La4N2Te2S in C2/m, n-type carriers / r2SCAN with spin–orbit coupling (remark: The undoped crystal's own electrons and holes change the coefficient by 10 μV/K or more up to 10¹⁹ per cm³ at 900 K, and the second set's often at heavier doping and lower temperature too. Those values hang on the gap, and on giving electrons and holes the same relaxation time. r2SCAN usually makes a gap too narrow. HSE06 gives these bands a gap of 1.10 eV) / thermoelectric power at 600 K and a carrier density of 1e+18 cm⁻³: -610 μV/K / thermoelectric power at 600 K and a carrier density of 1e+19 cm⁻³: -417 μV/K / thermoelectric power at 600 K and a carrier density of 1e+20 cm⁻³: -222 μV/K / thermoelectric power at 600 K and a carrier density of 1e+21 cm⁻³: -56 μV/K
BeHf in Cmcm / r2SCAN / atomic volume: 15.6 Å^3/atom
Ba4Hf3TiO12 in Amm2 / r2SCAN / O 2p orbital occupancy per atom: 5.1 / occupied O 2p band center relative to the valence band maximum: -1.80 eV
tetragonal praseodymium oxytelluride (101)/hexagonal YCuO2(10-10) interface / r2SCAN+rVV10 with HSE06 band edges (remark: 4f levels left out) / ΔEv (Pr2O2Te relative to YCuO2): 0.91 eV / ΔEc (Pr2O2Te relative to YCuO2): -0.77 eV
Zn3In2Ga4 in Fmmm / r2SCAN / imaginary part of the interband dielectric function at 3 eV: 6.2 / imaginary part of the interband dielectric function at 5 eV: 1.4
MoO3 in Pna21 / r2SCAN+U / calculated bandgap: 2.46 eV; vs measured: MoO3 (Pnma): band gap = 2.9 eV
MoGa5 in P6322 / r2SCAN / zz component of the Mo electric-field-gradient tensor in its principal axis system: 1.92 ×10²¹ V/m² / quadrupole asymmetry parameter for molybdenum: 0.00 / magnitude of the Mo quadrupole coupling constant: 1.02 MHz / highest pure quadrupole resonance frequency of molybdenum: 0.307 MHz
LaCeH2Se2 in P-6m2 / r2SCAN / atomic volume: 19.4 Å^3/atom
amorphous Ti77Hf23 oxide / r2SCAN+rVV10 (remark: a learned potential made the glass; this method failed its lab check; its conductivities tend to be low) / AF thermal conductivity at 100 K: 0.451 W/m-K / AF thermal conductivity at 150 K: 0.675 W/m-K / AF thermal conductivity at 200 K: 0.844 W/m-K / AF thermal conductivity at 250 K: 0.968 W/m-K / AF thermal conductivity at 400 K: 1.17 W/m-K / AF thermal conductivity at 500 K: 1.24 W/m-K
Cu2SiSe3 in Cmc21 / PBEsol / atomic volume: 20.3 Å^3/atom
RuPS in P21/c, electrons / r2SCAN with spin–orbit coupling (remark: The undoped crystal's own electrons and holes change the coefficient by 10 μV/K or more up to 10¹⁸ per cm³ at 600 K and up to 10¹⁹ at 900 K, and the second set's often at heavier doping and lower temperature too. Those values, of which some even have their sign reversed, hang on the gap, and on giving electrons and holes the same relaxation time. r2SCAN usually makes a gap too narrow. HSE06 gives these bands a gap of 1.23 eV) / maximum S²σ/τ at room temperature: 12 ×10¹⁰ W/(m K² s) / maximum S²σ/τ at 600 K: 30 ×10¹⁰ W/(m K² s) / maximum S²σ/τ at 900 K: 48 ×10¹⁰ W/(m K² s)
Ba3Ti2S6 in I4/mmm / MACE-MPA-0 (machine-learned potential) (remark: without LO-TO splitting) / highest-frequency Γ mode without LO–TO splitting: 318 cm⁻¹
LaPr2SmO4Se3 in Amm2 / r2SCAN (remark: 4f levels left out) / ΔE_hull: 0.0 meV/atom / density: 6.46 g/cc
Rb2BaZn2S4 in C2/m / r2SCAN+rVV10 shifted to the HSE06 gap / refractive index approximately perpendicular to (001) at a wavelength of 589 nm: 2.08 / index of refraction along b at a wavelength of 589 nm: 2.13 / 589 nm refractive index along an indicatrix axis inclined at 8° to a: 2.14
trigonal tantalum hemicarbide (01-11)/cubic scandium trialuminide (100) junction / r2SCAN+rVV10 / W_sep: 3.33 J m-2 / shortest interatomic distance across the interface: 2.08 angstrom / contact potential difference: 0.02 eV
zinc-blende GeSi in F-43m / G0W0 from r2SCAN (with r2SCAN's spin-orbit coupling added) / calculated smallest direct gap from G0W0 with spin-orbit coupling: 2.89 eV / calculated offset of the smallest direct gap above the band gap in G0W0 with SOC: 1.73 eV
Ba7Sn3N2 in Cmmm / r2SCAN / N(EF) with SOC: 0.11 per eV per atom
BaCu2F8 in C2 / r2SCAN / closest Cu–F contact distance: 1.76 angstrom / closest Ba–F contact distance: 2.69 angstrom
W2B in I4/mcm, neutral boron-site vacancy (VB), 24-atom supercell / r2SCAN / density of states within about 0.4 eV of the Fermi energy: 0.489 states/eV per atom
Gd5Y11O24 in P1 / r2SCAN / ΔE_hull: 1 meV/atom / cohesive energy (E_coh): 7.16 eV per atom / density: 5.87 g/cc
ZnSeO3 in Pbca / r2SCAN / largest phonon frequency in the Brillouin zone: 863 cm⁻¹ / maximum longitudinal phonon frequency at the Gamma point: 863 cm⁻¹ / mean vibrational frequency: 350 cm⁻¹ / Debye temperature ΘD based on the mean phonon frequency ⟨ω⟩: 671 K / maximum phonon gap: 91 cm⁻¹ / zero-point energy (ZPE): 65.1 meV/atom
cuspidine-type La4Ga2O9 (011) surface, top layer O, then O and 2 Ga, from the bulk band edges / HSE06 / surface ionisation energy: 6.37 eV
Sc3O4Br in P21/m / r2SCAN / density: 3.87 g/cc / cohesive energy (E_coh): 6.45 eV per atom
PbZrO3 in Imma / r2SCAN with spin–orbit coupling / valence-band spin-splitting energy: 0.00 meV / coefficient α of the SOC-induced valence-band spin splitting: 0.00 eV Å / spin-orbit-induced spin splitting in the conduction band: 0.00 meV / CB spin-splitting coefficient α: 0.00 eV Å